[PET-OMAD-S+D3(BJ) (machine-learned potential)] Mo3WS8 (Pmm2, #25): cell volume = 196.1 Å³, number of formula units Z = 1, volume per atom = 16.34 Å³
[HSE12] Ag5Si (Amm2, #38): cell volume (12 atoms) = 205.2 Å³
[r²SCAN+SOC] Bi6AuPd (R-3, #148): cell volume (hexagonal axes) = 700.1 Å³, number of formula units Z = 3, volume per atom = 29.17 Å³
[WC] LiCu2Sc3 (P4/mmm, #123): cell volume = 105.8 Å³, number of atoms in the cell = 6
[DFT-PBEsol] rhombohedral perovskite AlLaO3: cell volume (hexagonal axes, 30 atoms) = 323.7 Å³
[DFT-r2SCAN] Ru8Sr7O24 (P4/mmm, #123): cell volume = 478.1 Å³, number of atoms in the cell = 39, volume per atom = 12.26 Å³
[PET-OMat-S (machine-learned potential)] IrPtSi4 (P4/mmm): cell volume = 95.28 Å³, number of atoms in the cell = 6
[DFT-r2SCAN] Cu3SeS (R3, #146): cell volume (hexagonal axes, Z = 3) = 238.4 Å³, volume per atom = 15.89 Å³
[MACE-MPA-0 (machine-learned potential)] Ta4AsP3 (Cm): cell volume = 255.6 Å³, number of formula units Z = 2, volume per atom = 15.97 Å³
[r²SCAN+U] CuAgF3 (C2/m, #12): cell volume (20 atoms) = 256.6 Å³, volume per atom = 12.83 Å³
[DFT-PBE] La3RuC4 (Immm): cell volume (Z = 2) = 260.8 Å³
[r²SCAN+U] TiCu3O4 (C2/m, #12): cell volume (16 atoms) = 189.8 Å³, volume per atom = 11.86 Å³